DFT (r2SCAN) run on B4CDy2 [Immm, #71] finished: elastic modulus c44 = 79.9 GPa, elastic modulus c55 = 156 GPa, elastic modulus c66 = 157 GPa
DFT (r2SCAN) run on NbRh2 [Cmmm, #65] finished: elastic modulus c44 = 71.5 GPa, elastic modulus c55 = 144 GPa, elastic modulus c66 = 160 GPa
DFT (r2SCAN) run on AgCa4Mg [F-43m, #216] finished: elastic modulus c11 = 42.9 GPa, elastic modulus c12 = 17.9 GPa, elastic modulus c44 = 10.9 GPa
r²SCAN+rVV10 and r²SCAN run on MgCdSe2 [Cm] finished: elastic modulus c44 = 14.3 GPa, elastic modulus c55 = 17.5 GPa, elastic modulus c66 = 13.5 GPa, elastic modulus c15 = 5.0 GPa, elastic modulus c25 = -2.4 GPa, elastic modulus c35 = -1.1 GPa
r²SCAN+rVV10 run on Sn2P2O7 [P-1] finished: elastic modulus c44 = 16.0 GPa, elastic modulus c55 = 22.9 GPa, elastic modulus c66 = 23.3 GPa, elastic modulus c14 = -1.0 GPa, elastic modulus c15 = 5.4 GPa, elastic modulus c16 = -11.1 GPa
DFT (r2SCAN) run on AgCu2F6 [C2/m, #12] finished: elastic modulus c46 = 7.0 GPa
DFT (r2SCAN) run on La8Au2Zn [C2/m] finished: elastic modulus c44 = 22.9 GPa, elastic modulus c55 = 12.7 GPa, elastic modulus c66 = 20.2 GPa, elastic modulus c15 = -1.4 GPa, elastic modulus c25 = -3.2 GPa, elastic modulus c35 = -1.9 GPa
r²SCAN+U run on O3TiV [R3c, #161] finished: elastic modulus c11 = 305 GPa, elastic modulus c12 = 138 GPa, elastic modulus c13 = 145 GPa, elastic modulus c33 = 289 GPa, elastic modulus c44 = 87.1 GPa, elastic modulus c14 = -4.0 GPa
DFT (r2SCAN) run on Fe4Sn6Sr [Fmm2, #42] finished: elastic modulus c11 = 103 GPa, elastic modulus c12 = 49.3 GPa, elastic modulus c13 = 45.6 GPa, elastic modulus c22 = 89.0 GPa, elastic modulus c23 = 49.7 GPa, elastic modulus c33 = 123 GPa
DFT (r2SCAN) run on Mg2PdY [Cmcm, #63] finished: elastic modulus c11 = 86.3 GPa, elastic modulus c12 = 54.3 GPa, elastic modulus c13 = 55.8 GPa, elastic modulus c22 = 110 GPa, elastic modulus c23 = 38.9 GPa, elastic modulus c33 = 87.6 GPa
DFT (r2SCAN) run on ScMg2Au [Cmcm] finished: elastic modulus c11 = 69.3 GPa, elastic modulus c12 = 72.6 GPa, elastic modulus c13 = 62.3 GPa, elastic modulus c22 = 97.0 GPa, elastic modulus c23 = 45.0 GPa, elastic modulus c33 = 94.8 GPa
r²SCAN+rVV10 run on C8H18N10S2 [P-1, #2] finished: elastic modulus c24 = 1.0 GPa, elastic modulus c25 = 7.0 GPa, elastic modulus c26 = 1.7 GPa, elastic modulus c34 = 0.1 GPa, elastic modulus c35 = 1.4 GPa, elastic modulus c36 = 0.4 GPa